At the PBEsol on HSE06 bands+SOC level, AlBP2 in No. 115 ([100] axis strained uniaxially by -1%) (remark: doubtful) shows a directionally averaged electron mobility at room temperature of 246.4 cm2/V·s, an electron mobility along the stress direction at room temperature of 197.2 cm2/V·s, an electron mobility μ_e at room temperature averaged over directions normal to the stress axis of 271.0 cm2/V·s, an orientation-averaged mobility of holes at room temperature of 456.4 cm2/V·s, a longitudinal hole mobility μ_h (along the stress, T = 300 K) of 935.4 cm2/V·s and a μ_p (⊥ stress, avg., 300 K) of 216.9 cm2/V·s.